Simulation summary

Formula & Symmetry & System & Theory & Calculated minimum of E$_c$(k) − E$_v$(k) over the k-points evaluated [eV] & Calculated bandgap bowing coefficient b [eV] \\
\hline
Pd(S$_{1-x}$Se$_x$)$_2$ (x = 0.75) & Pbca & chemically disordered alloy & DFT-HSE06 & 1.38 & -0.38 \\